Computed values

CuTi8Sn7F48 (space group P4/mmm) / DFT (r2SCAN) / volume of the unit cell (128 atoms): 2400 Å³
KNbB2O6 (space group Pmn21) / HSE06+D3 / volume of the unit cell (Z = 2): 263.4 Å³
Al2TeSSe (space group Cc) / WC / volume of the unit cell (20 atoms): 565.5 Å³
Li3MnOF3 (space group Pmmn) / r2SCAN+U / volume of the unit cell (16 atoms): 165.6 Å³
CsFeF4 (space group I41/a) / r2SCAN+U / volume of the unit cell (Z = 4): 490.3 Å³ / volume per atom: 20.43 Å³
MgYPt2 (space group Fm-3m) / HISS / volume of the unit cell (Z = 4): 299.6 Å³ / volume per atom: 18.72 Å³
cubic vacancy-ordered double perovskite rubidium hexaiodostannate(IV) / SevenNet-l3i5+D3(BJ) (machine-learned potential) / volume of the unit cell: 1505 Å³ / number of formula units Z: 4
Ta5NbC6 (space group C2/m) / DFT (r2SCAN) / volume of the unit cell (Z = 2): 267.1 Å³
Hg3Zn3OTe5 (space group P3m1) / DFT (PBEsol) / volume of the unit cell (12 atoms): 341.2 Å³
NaHg2 (space group P6/mmm) / rVV10 / volume of the unit cell (Z = 1): 76.41 Å³ / volume per atom: 25.47 Å³
CrHg3 (space group I4/mmm) / PET-OMat-S (machine-learned potential) (remark: not the ground state) / volume of the unit cell: 174.6 Å³ / number of formula units Z: 2 / volume per atom: 21.83 Å³
MnFeB (space group C2/m) / DFT (r2SCAN) / volume of the unit cell (Z = 4): 113.2 Å³
CuCd2AlS4 (space group I-4) / AM05 / volume of the unit cell: 340.4 Å³ / number of atoms in the cell: 16
SmLa2O4Cl (space group P4/mmm) / SOGGA / volume of the unit cell: 143.3 Å³ / number of formula units Z: 1 / volume per atom: 17.91 Å³
Ba3S2Se (space group P-3m1) / DFT (LDA) / volume of the unit cell: 193.0 Å³ / number of atoms in the cell: 6
La3Ni2In3 (space group C2/m) / DFT (r2SCAN) / volume of the unit cell (Z = 2): 399.8 Å³
TiNbAlC (space group P-3m1) / PET-MAD-S 1.6 (machine-learned potential) / volume of the unit cell (Z = 2): 113.8 Å³ / volume per atom: 14.23 Å³
Rb2MgSiTe4 (space group I-42m) / BLYP / volume of the unit cell: 640.9 Å³ / number of atoms in the cell: 16
Zr2NiSi2 (space group P4/mbm) / rSCAN / volume of the unit cell: 160.5 Å³ / number of formula units Z: 2 / volume per atom: 16.05 Å³
IrAgIn4 (space group I4/mcm) / DFT (r2SCAN) / volume of the unit cell: 508.8 Å³ / number of atoms in the cell: 24
AuSi4As2 (space group C2/m) / DFT (r2SCAN) / volume of the unit cell: 270.1 Å³ / number of formula units Z: 2
Cd3Zn2SeTe4 (space group I-4m2) / CAM-B3LYP / volume of the unit cell: 628.7 Å³ / number of formula units Z: 2
Cu3AsS4 (space group P-43m) / DFT (r2SCAN) / volume of the unit cell (8 atoms): 145.4 Å³
TiV3O8 (space group Cmmm) / DFT (PBE) / volume of the unit cell (Z = 2): 244.0 Å³ / volume per atom: 10.17 Å³